When 1T-RhTe2 is calculated with r2SCAN+rVV10, the elastic constant C11 is 115 GPa, the elastic constant C12 is 65.7 GPa, the elastic constant C13 is 38.4 GPa, the elastic constant C33 is 62.9 GPa, the elastic constant C44 is 22.1 GPa and the elastic constant C14 is -11.4 GPa.